Computed values

LaCe₂AcN₄ (P2/m) | r2SCAN | DOS at EF with SOC: 0.59 per eV per atom
Sc₃InO₂ (Pmmn) | r2SCAN | compression modulus: 80 GPa
KTcCl₅ (P1̄) | HSE06 | calculated Eg: 2.3 eV
MnPo (F4̄3m) | r2SCAN+rVV10 | mass density: 6.46 g cm⁻³ | energy relative to competing phases: 44 meV atom⁻¹ | energy of cohesion: 3.19 eV per atom
Y2MgHf (P4/mmm) | r2SCAN | Y–Hf nearest-neighbor distance: 3.32 Å | Y–Mg nearest-neighbor distance: 3.41 Å
perovskite SmMnO₃ | r2SCAN+U | samarium 5d occupation number per atom: 1.2 | DOS-weighted average of E − E_VBM over occupied Sm 5d states: -4.24 eV | manganese 3d occupation number per atom: 4.9 | DOS-weighted average of E − E_VBM over occupied Mn 3d states: -4.22 eV | oxygen 2p occupation number per atom: 5.0 | DOS-weighted average of E − E_VBM over occupied O 2p states: -3.73 eV
Gd₃(SeO₃)₄F (P6₃mc) | r2SCAN | net spin moment: 1.1 Bohr magnetons per atom
NaAlSiO₄ (Pca2₁) | r2SCAN | B/G ratio: 1.57 | longitudinal wave speed cL: 6.62 km/s | shear sound velocity: 3.88 km/s | Debye velocity: 4.31 km/s | characteristic Debye temperature Θ: 542 K | minimum lattice thermal conductivity κ_min: 1.4 W/(m K)